DFT results

formula & symmetry & theory & result \\
\hline
Hf2ZnNi3Al2 & P-4m2 & optB86b-vdW & unit cell volume 114.6 Å³; number of atoms in the cell 8; volume per atom 14.32 Å³ \\
SrZn2F6 & C2/m & GGA-PBEsol & unit cell volume (18 atoms) 263.1 Å³ \\
Br5 Cu1 Rb2 & I4mm & r²SCAN+rVV10 & unit cell volume (Z = 2) 521.3 Å³; volume per atom 32.58 Å³ \\
C22H8I2O2 & P21/c & r²SCAN+rVV10 & unit cell volume 761.6 Å³; number of atoms in the cell 68 \\
Al4 As2 Ga2 P1 Sb3 & Pm & PBE+D3(BJ) & unit cell volume (12 atoms) 304.0 Å³ \\
ordered Mg2Ge0.5Si0.5 & P4/mmm & r²SCAN & unit cell volume 128.1 Å³; number of atoms in the cell 6 \\
Ni5SiAs & P4/mmm & optB86b-vdW & unit cell volume 82.48 Å³; number of formula units Z 1; volume per atom 11.78 Å³ \\
Hf1 Nd1 O6 Sb1 & P312 & HSE & unit cell volume 126.1 Å³; number of atoms in the cell 9 \\